Calculated properties

compound; space group; case; method; remark; result; experiment
USb₂ (uranium diantimonide); P4/nmm; uniaxial strain ∥ [100]: +1.5%, transverse dimensions constant; GGA-PBEsol; -; "mean nearest-neighbor separation 3.069 Å; minimum first-shell distance around Sb 3.028 Å; longest Sb–neighbour distance in the first coordination sphere 3.223 Å"; -
Nb₂WSi₆; C222; -; r²SCAN; metallic, and in good metals electrons carry most of the heat; "electronic contribution to the thermal conductivity at 300 K (Wiedemann–Franz law) 17 W/mK; Pugh's ratio B/G 1.26; vl 7.65 km/s; sound velocity vT (shear mode) 4.76 km/s; mean acoustic wave velocity 5.24 km/s; θD 646 K; κL,min 1.6 W/mK"; -
Mn2P; P4/nmm; on the lattice of Mn2As; r²SCAN; -; lowest zone-center optical phonon frequency (negative if imaginary) 105.1 cm^-1; -
K₃Na₃CoF₈; R3̄m; -; r2SCAN+U shifted to the HSE06 gap; -; "refractive index extrapolated to infinite wavelength 1.38; optical dielectric constant 1.91; refractive index n (λ = 589 nm) 1.39; zero-frequency electronic birefringence Δn(0) 0.003; birefringence (λ = 589 nm) 0.003; νd 86"; -
MgBeTe₂; Pmn2₁; -; r2SCAN and r2SCAN+rVV10; signs depend on the cell's orientation; "linear electrooptic coefficient r23 (electronic only) -1.19 pm/V; linear electrooptic coefficient r42 (electronic only) -1.21 pm/V; linear electrooptic coefficient r33 (electronic only) 0.02 pm/V; linear electrooptic coefficient r13 (electronic only) 0.90 pm/V; linear electrooptic coefficient r51 (electronic only) 0.90 pm/V"; -
Cd2HgZn2Te5; R3m; -; GGA-PBEsol; doubtful: the gap is so narrow that the bands may be inverted; hole conductivity effective mass (directional harmonic mean) 0.092 m_0; -
TbZnSn₂; P4/nmm; -; r²SCAN; -; "imaginary part of the dielectric constant due to interband transitions at 0.5 eV 79; imaginary part of the dielectric constant due to interband transitions at 0.75 eV 32; imaginary part of the dielectric constant due to interband transitions at 1 eV 21; imaginary part of the dielectric constant due to interband transitions at 1.25 eV 16; imaginary part of the dielectric constant due to interband transitions at 1.5 eV 18; imaginary part of the dielectric constant due to interband transitions at 2 eV 24"; -
Y₂MgPt₂; P4/mbm; -; r²SCAN; -; "bandwidth of hyperbolic dispersion 0.00 eV; average interband ε₂ between 800 and 2500 nm 39"; -
Ag₂US₃; C2/m; -; r²SCAN; -; calculated Eg^dir 0.58 eV; -
CaAg2S2; P-3m1; holes; r2SCAN + SOC; -; "peak relaxation-time-normalized power factor at 300 K 17 ×10¹⁰ W/(m K² s); peak relaxation-time-normalized power factor at 600 K 44 ×10¹⁰ W/(m K² s); peak relaxation-time-normalized power factor at 900 K 70 ×10¹⁰ W/(m K² s)"; -
Hf₃SiO₈; P4̄3m; -; GW (G0W0@r2SCAN); -; calculated band gap 6.57 eV; -
MnFeO(BO3); Pnma; -; r2SCAN+U; -; "effective mass of holes in the a direction 0.92 m_0; mh* along b 1.3 m_0; c-axis hole effective mass 18 m_0"; -
Ag2CuCdCl6; P1; -; r²SCAN; -; "mh* at 12° from [111̄] 11 m_0; mh* at 5° from [011] 14 m_0; mh* at 20° from [11̄1] 25 m_0"; -
PdNi2AgCu2; Cmmm; -; r²SCAN; without LO-TO splitting; highest-frequency Γ mode without LO–TO splitting 291 cm^-1; -
HBiSe2O6; Cmc21; sheet, 2 layers; rVV10; -; cleavage energy Ecl 0.22 J/m^2; -
monoclinic gallium telluride; -; substitutional O on the Te site, Wyckoff position 4i (0.34, 0, 0.32); HSE; further charges may be stable; "(2-/0) transition level above the valence band 1.58 eV; (2-/0) transition level below the conduction band 0.11 eV"; -
SrZnAsF; P4/nmm; F vacancy; r2SCAN with HSE06 band edges; -; "number of singly occupied orbitals in the +1 charge state 0.00; number of singly occupied orbitals in the 0 charge state 1"; -
Fe8Zn; I4/mmm; -; r²SCAN; metallic, and in good metals electrons carry most of the heat; "Pugh's ratio B/G 2.95; vl 5.47 km/s; sound velocity vT (shear mode) 2.64 km/s; mean acoustic wave velocity 2.97 km/s; θD 387 K; κL,min 1.1 W/mK"; -
K4ScPu3S8; R-3m; -; r2SCAN+rVV10; -; basal-plane hole effective mass 38 m_0; -
KAmO₃; Pm3̄m; -; r²SCAN; -; "average atomic basin volume of potassium from Bader analysis 17.8 Å3; average atomic basin volume of americium from Bader analysis 14.3 Å3; average atomic basin volume of oxygen from Bader analysis 14.6 Å3"; -
La3YO; Pm-3m; -; SevenNet-l3i5 (machine-learned potential); without LO-TO splitting; highest-frequency Γ mode without LO–TO splitting 194 cm^-1; -
cubic gallium phosphide; -; electrons in the conduction band; r2SCAN + SOC; -; (S²σ/τ)_max at T = 300 K subject to abs(S) ≥ 100 μV/K 17 ×10¹⁰ W/(m K² s); -
Co₂MnAl; P4/mmm; -; GAM; -; magnetic moment 1.28 μB per atom; Co2MnAl (B2/L21): saturation moment per atom 1 μB (spontaneous magnetisation at 4.2 or 5 K)
T2-Nb₅SiB₂; -; -; r²SCAN; -; formation energy per atom -0.73 eV per atom; -
Rb6BaCl8; Fm-3m; -; r2SCAN+rVV10; -; volume 37.8 Å^3/atom; -
(001)-oriented rutile palladium dioxide surface; -; PdO₂ termination above PdO₂; r²SCAN; -; γ_surf 1.91 J/m^2; -
SrGeRuO₆; P3̄1c; -; r²SCAN; -; "size of the Ge NMR quadrupolar coupling CQ 31.1 MHz; maximum germanium nuclear quadrupole resonance (NQR) frequency 4.84 MHz; EFG Vzz (Ru) -11.6 ×10²¹ V/m²; Ru quadrupolar asymmetry parameter ηQ 0.13; size of the Ru NMR quadrupolar coupling CQ 129 MHz; maximum ruthenium nuclear quadrupole resonance (NQR) frequency 38.5 MHz"; -
Sc₅Rh₂Pt; I4/mcm; -; r²SCAN; -; "imaginary part of the dielectric constant due to interband transitions at 0.5 eV 65; imaginary part of the dielectric constant due to interband transitions at 0.75 eV 53; imaginary part of the dielectric constant due to interband transitions at 1 eV 44; imaginary part of the dielectric constant due to interband transitions at 1.25 eV 28; imaginary part of the dielectric constant due to interband transitions at 1.5 eV 24; imaginary part of the dielectric constant due to interband transitions at 2 eV 19"; -
MgZn2-type KPb₂; -; -; r²SCAN; metallic, and in good metals electrons carry most of the heat; "Pugh's ratio B/G 2.06; vl 2.43 km/s; sound velocity vT (shear mode) 1.32 km/s; mean acoustic wave velocity 1.47 km/s; θD 134 K; κL,min 0.26 W/mK"; -
Na₂IrN; P3₁21; -; r²SCAN; -; magnetic moment 0.00 μB per atom; -
Ba3BPS7; Pnma; -; r2SCAN+rVV10; -; "√⟨u_a²⟩ of Ba at 298 K 0.114 Å; root-mean-square displacement of barium atoms along b at 298 K 0.124 Å; u_rms of Ba along c at 298 K 0.110 Å; √⟨u_a²⟩ of B at 298 K 0.107 Å; root-mean-square displacement of boron atoms along b at 298 K 0.111 Å; u_rms of B along c at 298 K 0.106 Å"; -
orthorhombic perovskite lanthanum gallate; -; evaluated at temperature T = 600 K; r²SCAN; -; "phononic part of the thermal conductivity for heat flow along the crystallographic a axis 2.7 W/mK; b-axis lattice thermal conductivity 2.3 W/mK; phonon thermal conductivity parallel to c 2.9 W/mK"; -